crystal	space group	case	method	remark	highest optical phonon frequency at Γ [cm^-1]
Bi2VSbO8	#82	external pressure of 5 GPa	r²SCAN	without LO-TO splitting	804
Sr2Li2CoO2S2	#139	uniaxial strain ∥ [001]: +0.75%	MACE-MPA-0 (machine-learned potential)	doubtful: it relaxed to a cell whose proportions differ from the given one's by over 8%; without LO-TO splitting	486